First-principles data

* nickel aluminum oxide [Cm]: r2SCAN+U convex hull distance ΔE_hull 25 meV atom⁻¹, D_calc 4.50 g/cm³; vs observed: NiAl2O4 (spinel, Fd-3m): density 4.52 g/cm³ (X-ray density)
* CaO3 [Aea2]: DFT (PBEsol) bulk elastic modulus 78 GPa